compound	space group	system	experiment	method	result
Al$_2$CuRu$_3$	P3m1	-	-	r2SCAN+rVV10	electronic DOS in a window of about ±0.2 eV centered on the Fermi energy 0.843 states/eV per atom
CGaNb$_2$	R$\bar{3}$m	-	-	MS-PBEl	electronic DOS in a window of about ±0.2 eV centered on the Fermi energy 0.437 states/eV per atom; avg. Fermi velocity v$_F$ 4.913 10⁵ m/s
Cu3Au-type CrPt$_3$	-	-	ordered moment = 2.22 μB (for Cr, 300 K, ordered alloy)	r2SCAN+SOC	electronic DOS in a window of about ±0.2 eV centered on the Fermi energy 1.149 states/eV per atom; highest spin magnetic moment among all atomic sites 3.161 μ_B; maximum absolute local orbital moment 0.146 μ_B
Cu$_2$Ga$_2$ScY	P$\bar{3}$m1	at 3 GPa	-	rMS-RPBEl	electronic DOS in a window of about ±0.2 eV centered on the Fermi energy 0.435 states/eV per atom
Bi$_2$FeO$_6$Ru	P4/mmm	-	-	DFT (r2SCAN)	electronic DOS in a window of about ±0.2 eV centered on the Fermi energy 0.232 states/eV per atom; DOS spin polarization near E$_F$ -70.35 %; highest spin magnetic moment among all atomic sites 4.002 μ_B
NPt$_6$Zn$_2$	P4/mmm	on the lattice of Ni6Zn2N	-	DFT (r2SCAN)	electronic DOS in a window of about ±0.2 eV centered on the Fermi energy 0.302 states/eV per atom
Co$_3$MoPt$_3$Ti	P$\bar{4}$m2	-	-	DFT (PBEsol)	electronic DOS in a window of about ±0.2 eV centered on the Fermi energy 0.952 states/eV per atom; DOS spin polarization near E$_F$ -41.54 %; highest spin magnetic moment among all atomic sites 1.363 μ_B
AsHf$_6$Sb$_2$	P$\bar{6}$2m	-	-	HISS+SOC	electronic DOS in a window of about ±0.2 eV centered on the Fermi energy 0.588 states/eV per atom
LaP$_2$Ti	R$\bar{3}$m	-	-	DFT-LDA	electronic DOS in a window of about ±0.2 eV centered on the Fermi energy 0.581 states/eV per atom; avg. Fermi velocity v$_F$ 3.929 10⁵ m/s
PtRh$_4$Si$_2$	R$\bar{3}$m	on the lattice of Rh4NiSi2	-	DFT (PBEsol)	electronic DOS in a window of about ±0.2 eV centered on the Fermi energy 0.600 states/eV per atom; c$_{11}$ 341.4 GPa; c$_{12}$ 394.7 GPa; c$_{13}$ 256.3 GPa; c$_{33}$ 327.5 GPa; c$_{44}$ 91.46 GPa
AlRh$_2$Ta	P4/mmm	-	-	hybrid DFT (HSE06)	electronic DOS in a window of about ±0.2 eV centered on the Fermi energy 0.384 states/eV per atom; avg. Fermi velocity v$_F$ 7.547 10⁵ m/s
Y2InC	P63/mmc	-	-	DFT (PBEsol)	electronic DOS in a window of about ±0.2 eV centered on the Fermi energy 0.867 states/eV per atom; Hill-averaged shear modulus G$_H$ 34.41 GPa; Young's modulus (Voigt–Reuss–Hill average) 89.01 GPa; c$_{11}$ 123.2 GPa; c$_{12}$ 60.11 GPa; c$_{13}$ 35.33 GPa
1T-SiTe2	P-3m1	-1.5% uniaxial strain along [11-20]	-	r2SCAN+D3(BJ)	electronic DOS in a window of about ±0.2 eV centered on the Fermi energy 0.389 states/eV per atom; avg. Fermi velocity v$_F$ 5.250 10⁵ m/s; elastic strain energy 0.933 meV atom⁻¹; axial stress under uniaxial loading (tensile positive) -0.806 GPa
Ga$_2$GeMn$_2$	P$\bar{3}$m1	-	-	PBEsol+SOC	electronic DOS in a window of about ±0.2 eV centered on the Fermi energy 0.599 states/eV per atom; highest spin magnetic moment among all atomic sites 2.163 μ_B; maximum absolute local orbital moment 0.032 μ_B
Hf$_3$InTi	Imm2	+3% uniaxial strain along [100], other dimensions held	-	hybrid DFT (HSE06)	electronic DOS in a window of about ±0.2 eV centered on the Fermi energy 0.596 states/eV per atom; elastic strain energy 9.981 meV atom⁻¹; axial stress under uniaxial loading (tensile positive) 4.830 GPa
MnS$_2$	R$\bar{3}$m	+3.6% biaxial strain in the (0001) plane	unstrained MnS2 (Pa-3): ordered moment = 5 μB (for Mn, 4.2 K)	DFT-LDA	electronic DOS in a window of about ±0.2 eV centered on the Fermi energy 0.346 states/eV per atom; avg. Fermi velocity v$_F$ 2.782 10⁵ m/s; DOS spin polarization near E$_F$ -52.74 %; highest spin magnetic moment among all atomic sites 3.061 μ_B; elastic strain energy 8.720 meV atom⁻¹; mean in-plane stress σ$_∥$ (positive = tensile) 2.519 GPa
CaMnCoP2	I-4m2	-	-	DFT (PBEsol)	electronic DOS in a window of about ±0.2 eV centered on the Fermi energy 0.437 states/eV per atom; Hill-averaged shear modulus G$_H$ 89.94 GPa; Young's modulus (Voigt–Reuss–Hill average) 210.4 GPa; c$_{11}$ 294.9 GPa; c$_{12}$ 83.41 GPa; c$_{13}$ 55.57 GPa
Y3GaN	Pm-3m	+1.6% uniaxial strain along [001], other dimensions held	-	DFT (PBEsol)	electronic DOS in a window of about ±0.2 eV centered on the Fermi energy 0.364 states/eV per atom; ħω_p (directional average) 3.208 eV; ħω_p,ab 3.188 eV; ω$_p$ ∥ c 3.249 eV; bulk resistivity × MFP, directional mean 22.65 10⁻¹⁶ Ω m²; in-plane ρλ product 22.98 10⁻¹⁶ Ω m²
Ag$_4$Ca$_5$Zn(101) surface	P4/mmm	3.6 Å film	-	DFT-LDA	electronic DOS in a window of about ±0.2 eV centered on the Fermi energy 0.676 states/eV per atom
RuNi4	R-3m	-	-	DFT (PBEsol)	electronic DOS in a window of about ±0.2 eV centered on the Fermi energy 1.698 states/eV per atom; DOS spin polarization near E$_F$ -45.76 %; highest spin magnetic moment among all atomic sites 0.622 μ_B
Ga3AlN3As	Pm	-1.2% biaxial strain in the (001) plane	-	DFT (PBEsol)	electronic DOS in a window of about ±0.2 eV centered on the Fermi energy 0.068 states/eV per atom; elastic strain energy 3.235 meV atom⁻¹; mean in-plane stress σ$_∥$ (positive = tensile) -3.188 GPa
CuIr$_2$Nb	-	slab cut parallel to the (100) plane, about 8 Å thick ({110} on the underlying tetragonal axes), with Zn for the outermost Cu	-	rev-vdW-DF2	electronic DOS in a window of about ±0.2 eV centered on the Fermi energy 0.928 states/eV per atom
CoCrFePb	F$\bar{4}$3m	-	-	PBEsol+SOC	electronic DOS in a window of about ±0.2 eV centered on the Fermi energy 0.946 states/eV per atom; highest spin magnetic moment among all atomic sites 2.381 μ_B; maximum absolute local orbital moment 0.057 μ_B
InMn$_2$Pt	F$\bar{4}$3m	-	-	DFT-LDA	electronic DOS in a window of about ±0.2 eV centered on the Fermi energy 0.679 states/eV per atom; avg. Fermi velocity v$_F$ 3.070 10⁵ m/s; DOS spin polarization near E$_F$ -15.67 %; highest spin magnetic moment among all atomic sites 3.400 μ_B